First-principles data

| formula | functional | remark | result |
|---|---|---|---|
| amorphous phosphorus-tellurium-selenium (10 at.% P, 30 at.% Te and 60 at.% Se) | r2SCAN+rVV10 | a learned potential made the glass | harmonic phonon specific heat at 500 K 0.276 kJ/(kg K); harmonic phonon specific heat at 600 K 0.277 kJ/(kg K) |
| a-Ta0.72Si0.21Ti0.07Ox | r2SCAN+rVV10 | a learned potential made the glass | harmonic phonon specific heat at 100 K 0.142 kJ/(kg K); harmonic phonon specific heat at 150 K 0.209 kJ/(kg K); harmonic phonon specific heat at 200 K 0.262 kJ/(kg K); harmonic phonon specific heat at 250 K 0.303 kJ/(kg K); harmonic phonon specific heat at room temperature 0.335 kJ/(kg K); harmonic phonon specific heat at 400 K 0.379 kJ/(kg K) |
| amorphous Ta0.76Mo0.19Ni0.05 alloy | DFT-r2SCAN | a learned potential made the glass; some cells are partly ordered | harmonic phonon specific heat at 500 K 0.155 kJ/(kg K); harmonic phonon specific heat at 600 K 0.156 kJ/(kg K) |
| amorphous Fe0.56Nb0.16Si0.16P0.12 alloy | DFT-r2SCAN | a learned potential made the glass | harmonic phonon specific heat at 100 K 0.228 kJ/(kg K); harmonic phonon specific heat at 150 K 0.316 kJ/(kg K); harmonic phonon specific heat at 200 K 0.365 kJ/(kg K); harmonic phonon specific heat at 250 K 0.394 kJ/(kg K); harmonic phonon specific heat at room temperature 0.411 kJ/(kg K); harmonic phonon specific heat at 400 K 0.430 kJ/(kg K) |
| a-Se0.58Si0.27Sb0.08As0.07 | r2SCAN+rVV10 | a learned potential made the glass | harmonic phonon specific heat at 500 K 0.351 kJ/(kg K); harmonic phonon specific heat at 600 K 0.355 kJ/(kg K) |
| amorphous Si23Sb5S62Te10 | r2SCAN+rVV10 | a learned potential made the glass | harmonic phonon specific heat at 100 K 0.267 kJ/(kg K); harmonic phonon specific heat at 150 K 0.347 kJ/(kg K); harmonic phonon specific heat at 200 K 0.403 kJ/(kg K); harmonic phonon specific heat at 250 K 0.442 kJ/(kg K); harmonic phonon specific heat at room temperature 0.469 kJ/(kg K); harmonic phonon specific heat at 400 K 0.500 kJ/(kg K) |
| a-Al0.42Y0.33Hf0.25Ox | r2SCAN+rVV10 | a learned potential made the glass | harmonic phonon specific heat at 500 K 0.515 kJ/(kg K); harmonic phonon specific heat at 600 K 0.535 kJ/(kg K) |